Calculated properties

Within r²SCAN+rVV10, Y6SnGe2Se3 (C2/m, no. 12) is found to have a plasma frequency of 2.06 eV, a rms Fermi velocity of 5.07 ×10⁵ m/s, a resistivity times mean free path of 61.9 ×10⁻¹⁶ Ω m², a lowest plasma frequency of 1.92 eV, a highest plasma frequency of 2.29 eV and a resistivity times mean free path along best axis of 53.4 ×10⁻¹⁶ Ω m². Ga3Ge (I4/mmm, no. 139) was studied in DFT-r2SCAN, where its plasma frequency equals 11.18 eV, its rms Fermi velocity equals 15.3 ×10⁵ m/s, its resistivity times mean free path equals 6.27 ×10⁻¹⁶ Ω m², its lowest plasma frequency equals 11.09 eV, its highest plasma frequency equals 11.37 eV and its resistivity times mean free path along best axis equals 6.15 ×10⁻¹⁶ Ω m². Within DFT-r2SCAN, URhAl (P-62m) is found to have a plasma frequency of 1.30 eV, a rms Fermi velocity of 1.19 ×10⁵ m/s, a resistivity times mean free path of 40.1 ×10⁻¹⁶ Ω m², a lowest plasma frequency of 1.10 eV, a highest plasma frequency of 1.38 eV and a resistivity times mean free path along best axis of 37.1 ×10⁻¹⁶ Ω m². Ba3Zn2Al4 (P-6m2) was studied in DFT-r2SCAN, where its plasma frequency equals 3.11 eV, its rms Fermi velocity equals 4.75 ×10⁵ m/s, its resistivity times mean free path equals 26.9 ×10⁻¹⁶ Ω m², its lowest plasma frequency equals 0.80 eV, its highest plasma frequency equals 3.77 eV and its resistivity times mean free path along best axis equals 18.6 ×10⁻¹⁶ Ω m².